DFT results

When B₂F₂H₁₀Sr₃ in C2/m, #12 is calculated with r²SCAN, the unit cell volume is 1499 Å³ and the number of atoms in the cell is 136.
When BaBe₂N₂ in I4/mcm, #140 is calculated with r2SCAN+rVV10, the unit cell volume (20 atoms) is 266.2 Å³.
We ran HSE on InPd₇ in Fm-3m, #225 and found that its unit cell volume (Z = 4) is 493.1 Å³.
We ran PET-OMAD-S (machine-learned potential) on AsBi₃Y₄ in Pm-3m, #221 and found that its unit cell volume is 229.9 Å³ and its number of formula units Z is 1.
We ran MACE-MPA-0 (machine-learned potential) on C₂NbV in Pmm2, #25 and found that its unit cell volume (4 atoms) is 42.36 Å³.
We ran GGA-PBEsol on Ca₂Ge in P6₃/mmc, #194 and found that its unit cell volume (Z = 2) is 153.6 Å³.
When sellaite (F₂Mg) is calculated with PBE+D3(BJ), the unit cell volume (Z = 2) is 66.18 Å³.
When FeSiTc₂ in Fm-3m, #225 is calculated with r²SCAN, the unit cell volume is 205.3 Å³, the number of formula units Z is 4 and the volume per atom is 12.83 Å³.
When GaNb₃ in Pmmn, #59 is calculated with GGA-PBEsol, the unit cell volume is 135.2 Å³ and the number of atoms in the cell is 8.
We ran revTPSS on Hg₂O₄S in P2/c, #13 and found that its unit cell volume is 244.2 Å³ and its number of formula units Z is 2.
We ran GGA-PBEsol on Hf₄N in Cmce, #64 and found that its unit cell volume is 358.7 Å³ and its number of atoms in the cell is 20.
We ran GGA-PBEsol on NbSi₄Ti in F222, #22 and found that its unit cell volume is 338.2 Å³, its number of formula units Z is 4 and its volume per atom is 14.09 Å³.
When Cl₄MgZn in C2/m, #12 is calculated with PBE+D3(BJ), the unit cell volume is 261.5 Å³, the number of formula units Z is 2 and the volume per atom is 21.79 Å³.
We ran DFT-LDA on Cu2TeCl6 in R-3 and found that its unit cell volume (hexagonal axes) is 590.0 Å³ and its number of formula units Z is 3.
When InSbTe₃ in R3m, #160 is calculated with DFT-LDA, the unit cell volume (hexagonal axes) is 456.6 Å³, the number of atoms in the cell is 15 and the volume per atom is 30.44 Å³.
We ran rev-vdW-DF2 on NbSTe in P-3m1, #164 and found that its unit cell volume is 140.1 Å³, its number of atoms in the cell is 6 and its volume per atom is 23.36 Å³.